Task: estimate the r²SCAN result for MgHg3Zn2S2Se4 (P1).
Answer: cell volume V 303.4 Å³ and number of formula units Z 1

Task: estimate the r²SCAN result for ZrTaPd₄ (Cmmm).
Answer: cell volume V (12 atoms) 197.2 Å³ and volume per atom 16.43 Å³

Q: What does HSE06+D3 give for germanium disulphide (Ibam)?
A: The cell volume V (Z = 4) is 296.5 Å³ and the volume per atom is 24.71 Å³.

Task: estimate the r²SCAN result for calcium phosphorofluoridate (C2/m).
Answer: cell volume V 315.4 Å³ and number of formula units Z 4

Q: What does r²SCAN give for In₄Al₃As₄P₃ (R3m)?
A: The cell volume V (hexagonal axes) is 1044 Å³, the number of formula units Z is 3 and the volume per atom is 24.86 Å³.

Task: estimate the r²SCAN result for Ti₃VC₂N₂ (Cm).
Answer: cell volume V (16 atoms) 152.5 Å³ and volume per atom 9.529 Å³

Task: estimate the r2SCAN+U+rVV10 result for KNaFeBr₄ (P2₁).
Answer: cell volume V 422.1 Å³ and number of formula units Z 2

Task: estimate the r²SCAN result for SrMnGe (P4/nmm).
Answer: cell volume V (Z = 2) 144.6 Å³

Task: estimate the r²SCAN result for LuF3 (Pm-3m).
Answer: cell volume V (4 atoms) 77.60 Å³

Task: estimate the r²SCAN result for Hf₂AlB₂ (Cmmm).
Answer: cell volume V (10 atoms) 131.4 Å³

Task: estimate the HSE result for La₂MoO₆ (I4̄2m).
Answer: cell volume V (Z = 2) 296.8 Å³

Task: estimate the MACE-MPA-0 (machine-learned potential) result for Fe₂Pt₃Ni₃ (Cmmm).
Answer: cell volume V 211.2 Å³ and number of atoms in the cell 16

Task: estimate the r²SCAN result for BeIn₂GeN₄ (I4̄2m).
Answer: cell volume V (16 atoms) 195.9 Å³

Q: What does r²SCAN give for Ba₈Sr₂Ga (C2/m)?
A: The cell volume V is 1274 Å³, the number of formula units Z is 2 and the volume per atom is 57.91 Å³.

Task: estimate the BEEF-vdW result for Cu3Au-type HfRh₃.
Answer: cell volume V (Z = 1) 62.12 Å³ and volume per atom 15.53 Å³

Q: What does r2SCAN+U give for CuMn₃O₄ (C2/m)?
A: The cell volume V is 200.8 Å³ and the number of formula units Z is 2.

Q: What does r2SCAN+rVV10 give for Sn₃Ge₁₉Si₄ (P1)?
A: The cell volume V is 619.8 Å³, the number of formula units Z is 1 and the volume per atom is 23.84 Å³.

Task: estimate the revTPSS result for Ta₃Ag (Cmmm).
Answer: cell volume V (8 atoms) 139.3 Å³

Q: What does r²SCAN give for Li₅Cu₉Al₂Si₄ (P4̄m2)?
A: The cell volume V (Z = 1) is 239.8 Å³.

Task: estimate the PBEsol+D3(BJ) result for Li2CdSiS4 (I-4).
Answer: cell volume V (Z = 2) 316.7 Å³

Task: estimate the r²SCAN result for Cs₅RbCl₂Br₄ (C2/m).
Answer: cell volume V 1100 Å³ and number of formula units Z 2

Task: estimate the optB86b-vdW result for AsTe₂ (P3̄m1).
Answer: cell volume V 83.97 Å³ and number of formula units Z 1

Task: estimate the PET-OMat-S (machine-learned potential) result for CaSnCl₆ (R3̄).
Answer: cell volume V (hexagonal axes, 24 atoms) 671.3 Å³

Task: estimate the r²SCAN result for HfTi2Mo2N5 (R-3m).
Answer: cell volume V (hexagonal axes, Z = 3) 304.9 Å³ and volume per atom 10.16 Å³

Task: estimate the AM05 result for Os₂Ru₂GeSn₃ (P1).
Answer: cell volume V 130.3 Å³, number of formula units Z 1 and volume per atom 16.29 Å³

Task: estimate the PET-OMat-S (machine-learned potential) result for Pd2Zn3Al2 (C2/m).
Answer: cell volume V (14 atoms) 204.8 Å³ and volume per atom 14.63 Å³

Q: What does GGA-PBEsol give for Mg₂PtSn (P6₃/mmc)?
A: The cell volume V is 154.7 Å³ and the number of formula units Z is 2.

Task: estimate the MACE-MPA-0+D3(BJ) (machine-learned potential) result for In2Ga4TeS3Se2 (Cm).
Answer: cell volume V (24 atoms) 620.2 Å³ and volume per atom 25.84 Å³

Q: What does DFT-LDA give for In₃S₄ (Fd3̄m)?
A: The cell volume V (56 atoms) is 1299 Å³.

Q: What does PET-MAD-S 1.6 (machine-learned potential) give for Zn₄Te₃Se (P4̄3m)?
A: The cell volume V (8 atoms) is 216.1 Å³.

Task: estimate the GGA-PBEsol result for Ga₄P₂AsSb (P3m1).
Answer: cell volume V 181.7 Å³ and number of formula units Z 1

Q: What does r2SCAN+rVV10 give for CuAu-I GaAlAs₂?
A: The cell volume V is 90.64 Å³, the number of atoms in the cell is 4 and the volume per atom is 22.66 Å³.